When a-Si0.52Al0.3Y0.18O1.76 is calculated with r2SCAN+rVV10 (remark: a learned potential made the glass), the mass density is 3.17 g/cm³.
We ran r2SCAN on ZrCu2Si (Cmcm) and found that its real part of the dielectric function at 633 nm is 2.6 and its imaginary part of the dielectric constant at a wavelength of 633 nm is 23.
We ran r2SCAN+rVV10 with HSE06 band edges on MoSe2(0001) with a BP(111)B overlayer and found that its valence band discontinuity ΔEv (positive if higher in BP) is -0.76 eV and its conduction band discontinuity ΔEc (positive if higher in BP) is -0.21 eV.
When IrCoCuS4 (Imma) is calculated with r2SCAN, the spectral reflectance R(λ) at 450 nm is 33 %, the spectral reflectance R(λ) at 550 nm is 39 %, the spectral reflectance R(λ) at 633 nm is 38 % and the spectral reflectance R(λ) at 650 nm is 37 %.
We ran r2SCAN+rVV10 with HSE06 band edges on cubic PbTiO3(100) with a RbGeI3(100) overlayer and found that its valence band discontinuity ΔEv (positive if higher in RbGeI3) is 3.40 eV and its conduction band discontinuity ΔEc (positive if higher in RbGeI3) is 1.06 eV.
When the (1 0 1) chalcopyrite SnZnAs2 surface (I-42d) (outermost layer half a plane of As, subsurface Zn) is calculated with r2SCAN+rVV10, the specific surface energy is 0.8 J m-2.
We ran r2SCAN on Ba5Sb (C2/m) and found that its total spin magnetic moment with spin-orbit coupling is 0.44 μB per formula unit.
When Nb4CrS8 (P63/mmc) is calculated with r2SCAN, the Cr-projected mean phonon frequency is 221 cm^-1, the Nb-projected mean phonon frequency is 213 cm^-1 and the S-projected mean phonon frequency is 301 cm^-1.
We ran r2SCAN+rVV10 on AgKSe (P63/mmc) and found that its nearest-neighbour Ag–Se distance is 2.61 Å and its nearest-neighbour K–Ag distance is 3.44 Å.
When Bi3Ba4 (I-43d) is calculated with r2SCAN+rVV10, the small-sphere absorption in water over the 400–700 nm range is 12 μm²/μm³ and the small-sphere absorption in water over the 700–1350 nm range is 6.1 μm²/μm³.
We ran r2SCAN on SnAgCa3 (Cmcm) and found that its nearest-neighbour Ca–Ag distance is 3.18 Å and its nearest-neighbour Ca–Sn distance is 3.22 Å.
When NpNaK2Se4 (P2/m) is calculated with HSE06, the computed band gap is 0.9 eV.